Simulation summary

When CdInGaTe4 (I-4) is calculated with PET-OMat-S (machine-learned potential), the wavenumber of the lowest-lying optical phonon at the Brillouin zone centre (negative if imaginary) is 46.22 cm^-1.
We ran r2SCAN on V_{Zn}[0] in orthorhombic zinc tantalate (Zn-rich) and found that its formation energy before geometry optimization is 7.90 eV.